At the r2SCAN meta-GGA level, triclinic ordered Hf0.25Zr0.75O2 (No. 2) shows a rms displacement along one axis (O, 0 K) of 5.3 pm, a rms displacement along one axis (O, 300 K) of 7.2 pm, a rms displacement along one axis (Zr, 0 K) of 3.1 pm, a rms displacement along one axis (Zr, 300 K) of 5.3 pm, a rms displacement along one axis (Hf, 0 K) of 2.6 pm and a rms displacement along one axis (Hf, 300 K) of 5.2 pm.